Computed values

According to DFT (PBEsol), LiRuF6 (space group P312, trigonal) (remark: doubtful) has an electron effective mass of 5.26 electron masses.

According to DFT (PBEsol), Bi3SbS6 (space group Cmc21, orthorhombic) (remark: doubtful) has an electron effective mass of 0.64 electron masses.

According to r2SCAN+rVV10, CsNaMg2P2 (space group P4mm) has an electron effective mass of 0.26 electron masses.

According to r2SCAN+U, KMoF6 (space group Immm, orthorhombic) has an electron effective mass of 21.00 electron masses.

According to r2SCAN meta-GGA, MgRhF5 (space group C2/c, monoclinic) has an electron effective mass of 2.80 electron masses.

According to r2SCAN meta-GGA, Mo4Te7Se (space group Cm, monoclinic) (under biaxial strain of -2.4% in the (100) plane) (remark: doubtful) has an electron effective mass of 0.47 electron masses.

At the r2SCAN+U level, CdInCrO4 (space group Imma, orthorhombic) shows an electron effective mass of 0.32 electron masses.

According to HSE06 hybrid DFT, MgSnPAs (space group I212121, orthorhombic) has an electron effective mass of 0.12 electron masses.

According to r2SCAN+rVV10, As2OS2 (space group P-1, triclinic) has an electron effective mass of 0.62 electron masses.

According to r2SCAN+rVV10, Cs3KBi2O5 (space group Cm, monoclinic) has an electron effective mass of 2.00 electron masses.

According to DFT (PBEsol), Zn2SiTe4 (space group I-42m, tetragonal) has an electron effective mass of 0.53 electron masses.

At the r2SCAN meta-GGA level, Cd4Te3Se (space group P-43m, cubic) shows an electron effective mass of 0.09 electron masses.

According to DFT (PBEsol), BaLa2MgS5 (space group I4/mcm) (-1% uniaxial strain along [110]) has an electron effective mass of 0.46 electron masses.

According to HSE06 hybrid DFT, KNaSr2Cl6 (space group R3) has an electron effective mass of 0.44 electron masses.

According to r2SCAN+rVV10, CsTl2Sb2Cl9 (space group P-3m1, trigonal) has an electron effective mass of 0.76 electron masses.

According to HSE06+D3(BJ), C3H5As3O8 (space group Cmc21) has an electron effective mass of 0.91 electron masses.

At the r2SCAN+rVV10 level, ZrSnF6 (space group Cmme) shows an electron effective mass of 2.40 electron masses.

At the r2SCAN meta-GGA level, InMo4Se8 (space group F-43m, cubic) shows an electron effective mass of 11.00 electron masses.

At the DFT (PBEsol) level, Na2LaSbSe4 (space group P2/m) (remark: doubtful) shows an electron effective mass of 0.24 electron masses.

According to r2SCAN meta-GGA, CrRuP (space group Pnma) has an electron effective mass of 1.50 electron masses.

According to r2SCAN+rVV10, C9H10HoNO9 (space group P-1, triclinic) has an electron effective mass of 18.00 electron masses.

At the r2SCAN+rVV10 level, C13H17NO2S (space group P-1, triclinic) shows an electron effective mass of 12.00 electron masses.

At the DFT (PBEsol) level, ZnGaNO (space group Pca21, orthorhombic) shows an electron effective mass of 0.16 electron masses.

According to r2SCAN+D3(BJ), C2H6Cl2STe (space group P21, monoclinic) has an electron effective mass of 2.32 electron masses.